Within r²SCAN, Ag₃OF (C2/m, No. 12) is found to have a bulk modulus of 78 GPa.

Within r²SCAN, RuPt₅ (P4/mmm, No. 123) is found to have a bulk modulus of 283 GPa.

Within r²SCAN, Sn₂V₃S₆ (R-3, No. 148) is found to have a bulk modulus of 57 GPa.

Sr₂SbCl (I4₁/amd, No. 141) was studied in r²SCAN+rVV10, where its bulk modulus equals 30 GPa.

Ti₂NbAl₅ (I4/mmm, No. 139) was studied in PET-OMat-S (machine-learned potential), where its bulk modulus equals 118 GPa.

CdHgV₂O₆ (P1, No. 1) was studied in PET-MAD-S 1.6+D3(BJ) (machine-learned potential), where its bulk modulus equals 54 GPa.

MgZnLa2Sn2 (Immm) was studied in HSE, where its bulk modulus equals 55 GPa.

Within GGA-PBEsol, SrCuBi (P6₃/mmc, No. 194) is found to have a bulk modulus of 47 GPa.